Calculated properties

## cubic SiB₆
revPBE+D3 results
remark: D3 may have made this false
heat of formation: 0.44 eV/atom
measured: SiB6 (phase not stated): formation enthalpy = -122 kJ/mol

## CrSi₂(103) (I4/mmm, #139), no spin
DFT-r2SCAN results
E_vac − EF: 4.60 eV
measured: CrSi2 (C40, P6222): work function = 3.9 eV

## BeSnN₂ (Pna2₁, #33)
r2SCAN shifted to the HSE06 gap results
calculated onset energy in excess of the band gap Eg: 0.07 eV
direct-transition absorption onset at α = 10 × 10⁴ cm⁻¹: 3.46 eV
α at 589 nm (direct transitions only): 0.00 per μm
ideal solar conversion efficiency of a 0.5 micron thick PV cell without phonon-assisted absorption: 10.2 %

## Mg₂HfZrO₆ (R3, #146)
DFT-r2SCAN results
bulk elastic modulus: 158 GPa

## CrMo₂S₄ (C2/c, #15)
DFT-r2SCAN results
magnetization M: 0.00 Bohr magnetons per atom

## CaLaAgGe (F-43m, #216)
DFT-r2SCAN results
reflectivity at 450 nm: 64 %
reflectivity at 550 nm: 53 %
reflectivity at 633 nm: 44 %
reflectivity at 650 nm: 44 %

## K2FePt2O6 (C2/m)
r2SCAN+U results
magnetization M: 0.00 Bohr magnetons per atom

## WMo2Te2Se4 (P3m1)
r2SCAN+rVV10 results
energy above the convex hull: 39 meV/atom
cohesive energy (E_coh): 4.54 eV/atom
theoretical density: 7.64 g/cm^3
ΔEf with SOC: -0.508 eV/atom

## Sb₄S₃ (R-3m, #166), -2% biaxial strain in the (0001) plane
DFT (LDA) results
remark: doubtful: it relaxed to a cell whose proportions differ from the given one's by over 8%
atomic volume: 24.5 Å3/atom

## Mg₂ZnIn₃ (Cm, #8)
DFT-r2SCAN results
⟨q_Bader⟩(Mg): 1.44 e
⟨q_Bader⟩(Zn): -0.69 e
⟨q_Bader⟩(In): -0.73 e

## CaCuSbTe3 (P21/m)
MACE-MPA-0 (machine-learned potential) results
remark: doubtful: it relaxed to a cell whose proportions differ from the given one's by over 8%
bulk elastic modulus: 28 GPa

## Sr₃Au₄Bi₄ (Immm, #71)
r2SCAN+rVV10 results
DOS at EF: 0.25 per eV per atom